Computed values

Ti3RuPt2Fe3Al3 (Imm2) by vdW-DF-cx (remark: doubtful: it includes the strain energy of another functional's geometry) -> formation energy referenced to the F-43m phases of TiRuFeAl and TiPtFeAl -48.78 meV atom⁻¹